beta-TeO₂ was studied in r²SCAN+rVV10, where its pressure coefficient of the mean refractive index equals 40.79 10⁻³ per GPa, its maximum stress-optic coefficient equals 46.76 per TPa, its highest AO figure of merit for longitudinal acoustic waves equals 104.8 10⁻¹⁵ s³/kg and its max. Brillouin FOM (n⁷p²/ρv) equals 1716.3 10⁻⁹ m² s/kg.
Within DFT (PBE), B2 RuTi ((110) plane strained biaxially by +2%) is found to have an electronic DOS in a window of about ±0.2 eV centered on the Fermi energy of 0.261 states/eV per atom, an average band velocity magnitude at EF of 6.830 10⁵ m/s, a strain energy of 12.70 meV/atom and a mean biaxial stress (tension positive) of 6.727 GPa.
Within DD-r²SCANH with spin-orbit coupling, cubic YLiCs₂F₆ (No. 225) is found to have a computed Eg of 12.6 eV.
orthorhombic NiPdPtFe (No. 47) was studied in MACE-MPA-0 (machine-learned potential), where its compression modulus equals 193 GPa.
Within r2SCAN meta-GGA, monoclinic IrCu₂Li₂O₆ (No. 12) is found to have a computed direct band gap of 0.59 eV.
Within r²SCAN0, tetragonal PbSr₂BaF₈ (No. 139) is found to have a heat of formation of -3.9 eV atom⁻¹.
NaMnF4 (I41md) was studied in r2SCAN meta-GGA, where its computed Eg equals 1.9 eV.
Within r²SCAN+rVV10, orthorhombic PbGe₁₃O₂₈ (No. 65) is found to have a shear modulus of 134 GPa and a modulus of elasticity of 341 GPa.
monoclinic Bi₂BaF₈ (No. 12) was studied in HSE06 hybrid DFT, where its net magnetization equals 0.0 μ_B/atom.
Within r²SCAN+U, triclinic Mn₂Li₅O₂F₈ (No. 1) (remark: the magnetic order is undecided) is found to have a net magnetization of 0.0 μ_B/atom.
Within PBE+D3(BJ), a two-dimensional crystal of CdI2-type MgI₂ (N = 3 layers) is found to have a cleavage energy Ecl of 0.2 J m-2.
Within DFT-LDA, monoclinic AlB₅N₆ (No. 8) ((001) plane strained biaxially by +1.6%) is found to have a maximum first-shell B–neighbour separation r_max of 1.662 Å and an εzz (z normal to the (001) plane) of -0.495 %.